DFT results

When Sc5Rh (#12) is calculated with HSE06, the computed band gap E_g is 0.00 eV. We ran HSE06 on Li2BaMg2Ga2 (R-3m) and found that its computed band gap E_g is 0.00 eV. We ran HSE06 on Sn4Pb2SeTe5 (#156) and found that its computed band gap E_g is 0.31 eV. When C12H16F6N2O4V2 (#2) is calculated with HSE06, the computed band gap E_g is 2.95 eV.